Calculated properties

Within r2SCAN+rVV10, Ag1 Ga1 S1 Te1(010) (Cc, #9) (GaS termination above Te) is found to have an outer atoms move out from slab middle (Ga) of -0.61 Å and an outer atoms move out from slab middle (S) of 0.26 Å.

Ba2 Bi2 O2 Se3(010) (C2/m, #12) (Se (out of Ba2 Bi2 O2 Se3) termination above Ba2Bi2O2Se2 (out of Ba2 Bi2 O2 Se3) and Ba2 Bi2 O2 Se3) was studied in r2SCAN+rVV10, where its outer atoms move out from slab middle (Se) equals -0.26 Å.

Within r2SCAN meta-GGA, the (100) surface of Mg2AsN3 (Cmc21) (ending in Mg over N) is found to have an outer atoms move out from slab middle (Mg) of -0.13 Å.

Within r2SCAN meta-GGA, the (10-10) surface of Fe3Co4Ge2 (P-3m1) (ending in FeCoGe over FeCo2) is found to have an outer atoms move out from slab middle (Fe) of -0.12 Å, an outer atoms move out from slab middle (Co) of -0.13 Å and an outer atoms move out from slab middle (Ge) of -0.01 Å.

Within r2SCAN meta-GGA, Ag2 In1 Sc1(110) (Fm$\bar{3}$m, #225) (Ag2 In1 Sc1 termination above Ag2 In1 Sc1) is found to have an outer atoms move out from slab middle (Sc) of -0.04 Å, an outer atoms move out from slab middle (Ag) of 0.04 Å and an outer atoms move out from slab middle (In) of 0.01 Å.

Within r2SCAN+rVV10, rock-salt LaP(110) (LaP termination above LaP) is found to have an outer atoms move out from slab middle (La) of -0.14 Å and an outer atoms move out from slab middle (P) of -0.10 Å.

Within r2SCAN meta-GGA, rock-salt TaC(100) (Fm$\bar{3}$m, #225) (TaC termination above TaC) is found to have an outer atoms move out from slab middle (Ta) of -0.15 Å and an outer atoms move out from slab middle (C) of 0.05 Å.

Within r2SCAN+rVV10, C$_{20}$H$_{26}$O$_{16}$Zn$_2$(1$\bar{1}$0) (P$\bar{1}$, #2) (O (out of ZnC$_3$HO$_2$) termination above H, C, O, ZnC$_3$HO (out of ZnC$_3$HO$_2$) and CO) is found to have an outer atoms move out from slab middle (O) of -0.96 Å.

The (0001) surface of SmH3 (P-3c1) (ending in 3 H over H) was studied in r2SCAN meta-GGA, where its outer atoms move out from slab middle (H) equals -0.02 Å.

Ag2 Ge1 S2 Te1(100) (Imm2, #44) (Ag2 Ge1 S2 Te1 termination above Ag2 Ge1 S2 Te1) was studied in r2SCAN+rVV10, where its outer atoms move out from slab middle (Ag) equals -0.79 Å, its outer atoms move out from slab middle (Ge) equals -0.44 Å, its outer atoms move out from slab middle (Te) equals 0.15 Å and its outer atoms move out from slab middle (S) equals 0.27 Å.

F2 O6 P2 Pt1(01$\bar{1}$3) (P$\bar{3}$, #147) (F termination above half a layer of O, P, O, O, F, Pt and O) was studied in r2SCAN+rVV10, where its outer atoms move out from slab middle (F) equals -0.09 Å.

C5 Ta1 Ti5(010) (C2/m, #12) (C5 Ta1 Ti5 termination above C5 Ta1 Ti5) was studied in r2SCAN meta-GGA, where its outer atoms move out from slab middle (Ta) equals -0.13 Å and its outer atoms move out from slab middle (C) equals 0.05 Å.

Within r2SCAN meta-GGA, the (11-20) facet of As2 Cu1 Y1 Zn1 (P3m1) (terminated by As2 Cu1 Y1 Zn1 over As2 Cu1 Y1 Zn1) is found to have an outer atoms move out from slab middle (Zn) of -0.35 Å, an outer atoms move out from slab middle (As) of 0.15 Å, an outer atoms move out from slab middle (Cu) of -0.37 Å and an outer atoms move out from slab middle (Y) of -0.21 Å.

The (111) surface of Ba4CoNbO8 (Cmmm) (ending in O over 2 Ba) was studied in r2SCAN+U, where its outer atoms move out from slab middle (O) equals -0.03 Å.

Fe1 Ge2 Rh4(10$\bar{1}$1) (R$\bar{3}$m, #166) (Rh termination above Ge, Rh and Fe) was studied in r2SCAN meta-GGA, where its outer atoms move out from slab middle (Rh) equals -0.11 Å.

The (010) surface of Au2O3 (Fdd2) (ending in O over Au) was studied in r2SCAN meta-GGA, where its outer atoms move out from slab middle (O) equals -0.07 Å.